tetragonal Cu3GaSe4 (space group No. 121) by r²SCAN → shear modulus 19 GPa, Young's modulus 52 GPa
hexagonal Y3NiSn3Ge2 (space group No. 189) by r²SCAN → electrons per atom (filled shells, Y 4d) 2.1, band centre from the Fermi level (filled shells, Y 4d) -2.70 eV, electrons per atom (filled shells, Ni 3d) 9.0, band centre from the Fermi level (filled shells, Ni 3d) -2.01 eV, electrons per atom (filled shells, Sn 5s) 1.4, band centre from the Fermi level (filled shells, Sn 5s) -7.75 eV